Computed values

Calculations on monoclinic dipotassium cyanamide (K2CN2) (C2/m, #12) with r2SCAN yield an elastic modulus c44 of 6.8 GPa, an elastic modulus c55 of 14.9 GPa, an elastic modulus c66 of 12.6 GPa, an elastic modulus c15 of -3.2 GPa, an elastic modulus c25 of 0.7 GPa and an elastic modulus c35 of 9.7 GPa.
With r2SCAN, we obtain for monoclinic KTl2YF6 (P21/c, #14) a formation energy relative to the convex hull of 45 meV atom⁻¹, a cohesion energy of 4.56 eV/atom, a D_calc of 5.52 g/cc and an E_form (SOC) of -3.083 eV/atom.
With r2SCAN, we obtain for tetragonal NbWIr6 (P4/mmm, #123) an intensity reflection coefficient at 450 nm of 65 %, an intensity reflection coefficient at 550 nm of 64 %, an intensity reflection coefficient at 633 nm of 62 % and an intensity reflection coefficient at 650 nm of 61 %.
Calculations on ZrO2 (Pbca) with r2SCAN yield a density-of-states mass of conduction electrons of 1.3 mₑ, a conduction-band effective DOS at room temperature of 3.7e+19 cm⁻³, a CB1–CB2 separation of 0.46 eV, an effective mass of a hole (m*h) of 2.1 mₑ, a mh* (DOS) of 2.0 mₑ and an effective density of states in the valence band at room temperature of 7.3e+19 cm⁻³.
Calculations on monoclinic Ag5Sc2F12 (C2/m, #12) with r2SCAN yield a band-gap shift per unit pressure of 1.1 meV/GPa, a calculated dE_g/d ln V of -0.06 eV, a calculated direct-gap volume deformation potential aV of -0.19 eV, a logarithmic volume derivative of the magnetic moment of 0.25 and a bulk modulus of elasticity of 55.3 GPa.
Calculations on hexagonal Hf3Cu4Ge2 (P-62m, #189) with r2SCAN yield an electron–phonon coupling constant λ of 0.34, a share of the total EPC constant due to the three lowest-frequency phonon branches of 19 %, a critical temperature for superconductivity of 0.00 K, a superconducting critical temperature Tc (anisotropic calculation) of 0.10 K, a phonon-enhanced Sommerfeld coefficient of 11 mJ/(K² mol of formula units) and a spin-summed Fermi-level DOS of 0.37 per eV per atom.
Calculations on triclinic Ti15VO24 (P1, #1) with r2SCAN+U yield a formation energy relative to the convex hull of 9 meV atom⁻¹ and a D_calc of 4.44 g/cc.
With r2SCAN with HSE06 band edges, we obtain for a lanthanum-for-calcium substitution in orthorhombic ordered Ba1.5Ca0.5Si (Ibam, #72) (Δμ at the growth limit of lowest defect ΔHf) (remark: further charges may be stable) a defect formation energy ΔHD,q (q = +1, EF = EV) of -0.27 eV and a defect formation energy ΔHD,q (q = 0, EF = EV) of 0.07 eV.
Calculations on HfZrTiNiPd3As4 (Pm) with HSE06 yield a calculated band gap of 0.0 eV.
Calculations on monoclinic ordered InSn0.5Ge0.5Te2 (P2/m, #10) with PBEsol yield a cell volume per atom of 29 Å^3/atom.
With r2SCAN, we obtain for RaSrInSbO6 (F-43m) a number of 5s electrons per indium atom in filled states of 0.5, an indium 5s band centre (filled states only, valence band top at zero) of -5.68 eV, a number of 5p electrons per indium atom in filled states of 0.8, an indium 5p band centre (filled states only, valence band top at zero) of -3.67 eV, a number of 5s electrons per antimony atom in filled states of 0.7 and an antimony 5s band centre (filled states only, valence band top at zero) of -7.70 eV.
Measurements on Sb2O5 (C2/c) find a formation enthalpy of -234 kcal/mol, or -1.45 eV/atom (298 K). With LDA, we obtain for monoclinic antimonic oxide (Sb2O5) (C2/c, #15) a formation energy per atom of -1.3 eV/atom.
Calculations on RbBaRhF6 (F-43m) with r2SCAN yield a nearest-neighbour bond length d(Rh–F) of 1.97 Å, a nearest-neighbour bond length d(Ba–F) of 2.92 Å and a nearest-neighbour bond length d(Rb–F) of 2.92 Å.
When La2Pd2O5 (P42/m) is measured, the density is 7.555 g/cm³ (powder, X-ray). Calculations on La2Pd2O5 (P42/m) with r2SCAN yield a formation energy relative to the convex hull of 0.0 meV atom⁻¹, a cohesion energy of 5.76 eV/atom and a D_calc of 7.48 g/cc.
With r2SCAN+rVV10 with HSE06 band edges, we obtain for tetragonal MgH2(100) contacted by orthorhombic RuB2(100), fit 2 (remark: this method failed a lab check: a barrier's change between two metals on one substrate) an n-type Schottky barrier height of 1.46 eV and a p-type Schottky barrier height of 3.42 eV.
Calculations on rhombohedral Li2Zr2N3 (R-3m, #166) with phonons alone in r2SCAN, at 300 K yield an electron λ_mfp (300 K, r2SCAN) of 1.3 nm.
With r2SCAN+rVV10, we obtain for LiH6I (Immm) a formation energy relative to the convex hull of 70 meV atom⁻¹, a cohesion energy of 2.41 eV/atom, a D_calc of 1.81 g/cc and an E_form (SOC) of -0.271 eV/atom.
With r2SCAN+rVV10, we obtain for tetragonal Ba4Hf3S10 (I4/mmm, #139) a band-gap shift per unit pressure of -29.4 meV/GPa, a calculated dE_g/d ln V of 2.13 eV, a calculated direct-gap volume deformation potential aV of 2.85 eV and a bulk modulus of elasticity of 72.4 GPa.
Calculations on rhombohedral LaZnAuAg (R3m, #160) with PBEsol yield a cell volume per atom of 22 Å^3/atom.
Calculations on orthorhombic Ba3Ga2GeSi (Imm2, #44) with r2SCAN yield an elastic modulus c11 of 88.3 GPa, an elastic modulus c12 of 15.1 GPa, an elastic modulus c13 of 17.3 GPa, an elastic modulus c22 of 72.7 GPa, an elastic modulus c23 of 23.8 GPa and an elastic modulus c33 of 62.9 GPa.
With PBEsol, we obtain for tetragonal TiMo3C2N2 (I4/mmm, #139) a lowest q = 0 optical phonon frequency ν_opt (minus sign if imaginary) of -164.7 cm^-1.
Calculations on monoclinic YAg5 (C2/m, #12) with r2SCAN yield a mean Bader atomic volume of yttrium of 15.1 Å^3 and a mean Bader atomic volume of silver of 20.1 Å^3.
With r2SCAN, we obtain for VMo2S4 (C2/c) a B/G ratio of 1.44, a longitudinal speed of sound of 6.07 km s⁻¹, a transverse elastic wave velocity vt of 3.64 km s⁻¹, a mean sound velocity vm of 4.03 km s⁻¹, a T_Debye of 470 K and a minimum lattice thermal conductivity κ_min of 1.1 W/(m K).
With a dielectric-dependent hybrid with spin–orbit coupling, we obtain for β-Al0.25In0.5Ga1.25O3/β-In0.25Ga1.75O3 on β-In0.25Ga1.75O3(010) (remark: this method failed a lab check: barrier for holes) a barrier height for holes going from the first layer to the second layer of 0.142 eV.